Simulation summary

At the r²SCAN+D4 level, ordered Ta0.5Nb0.5S2 [Pmmn, no. 59] shows a unit cell volume of 237.8 Å³, a number of atoms in the cell of 12 and a volume per atom of 19.82 Å³. At the DFT-PBE level, V2Ru3Sb4 [P63/mmc] shows a unit cell volume (Z = 2) of 340.2 Å³. At the DFT-HSE06 level, LiZn2InSe4 [Pmn21] shows a unit cell volume (16 atoms) of 393.9 Å³. According to PET-OMat-S (machine-learned potential), Ti3Nb2Cu5 [P3m1, no. 156] has a unit cell volume of 150.5 Å³ and a number of atoms in the cell of 10. At the DFT-PBEsol level, rocksalt yttrium nitride [Fm-3m, no. 225] shows a unit cell volume of 114.0 Å³ and a number of atoms in the cell of 8. At the HSE06+D3 level, YScCCl2 [P3m1, no. 156] shows a unit cell volume of 95.85 Å³, a number of formula units Z of 1 and a volume per atom of 19.17 Å³. According to DFT-r2SCAN, Mn3CoSi [P213] has a unit cell volume of 247.6 Å³ and a number of atoms in the cell of 20. At the DFT-r2SCAN level, rock-salt YTe [Fm-3m] shows a unit cell volume (8 atoms) of 234.3 Å³. At the DFT-PBE level, WGe2 [I4/mmm] shows a unit cell volume of 93.58 Å³ and a number of formula units Z of 2. At the DFT-r2SCAN level, Si3P2 [C2/m, no. 12] shows a unit cell volume of 455.2 Å³ and a number of atoms in the cell of 20. According to DFT (LDA), CoReSe4 [Cmmm, no. 65] has a unit cell volume (12 atoms) of 230.9 Å³. At the DFT-PBEsol level, Ta2NbGaN [Cmc2_1, no. 36] shows a unit cell volume of 282.8 Å³, a number of atoms in the cell of 20 and a volume per atom of 14.14 Å³. At the PET-OMat-S (machine-learned potential) level, Nb3V2Tl [Cmmm, no. 65] shows a unit cell volume (12 atoms) of 210.4 Å³. At the BEEF-vdW level, CsNa5As2 [Immm, no. 71] shows a unit cell volume of 548.7 Å³ and a number of formula units Z of 2. According to DFT-r2SCAN, LaCu2Al3 [P6/mmm, no. 191] has a unit cell volume of 105.7 Å³, a number of atoms in the cell of 6 and a volume per atom of 17.61 Å³. At the DFT-r2SCAN level, Ba3IrO6 [R-3c, no. 167] shows a unit cell volume (hexagonal axes, Z = 6) of 1067 Å³. According to LAK, TaPd [P4/nmm] has a unit cell volume (4 atoms) of 68.91 Å³ and a volume per atom of 17.23 Å³. At the r²SCAN+D3(BJ) level, MgThBr6 [P-31m, no. 162] shows a unit cell volume of 276.1 Å³, a number of formula units Z of 1 and a volume per atom of 34.51 Å³. According to DFT-r2SCAN, CuTaO3 [R-3, no. 148] has a unit cell volume (hexagonal axes) of 347.6 Å³ and a number of formula units Z of 6. At the DFT-PBE level, NiCu3 [R-3m] shows a unit cell volume (hexagonal axes, Z = 3) of 138.9 Å³. At the DFT-PBEsol level, MnFeCoNi5 [Amm2] shows a unit cell volume (Z = 2) of 170.9 Å³. At the DFT (LDA) level, SiGe [P6_3/mmc, no. 194] shows a unit cell volume of 69.45 Å³, a number of formula units Z of 2 and a volume per atom of 17.36 Å³. At the DFT-PBEsol level, Ga2AlAs3 [I-4m2, no. 119] shows a unit cell volume (Z = 2) of 273.2 Å³. According to DFT-r2SCAN, BaAuSiGe2 [I4mm, no. 107] has a unit cell volume of 218.8 Å³, a number of atoms in the cell of 10 and a volume per atom of 21.88 Å³.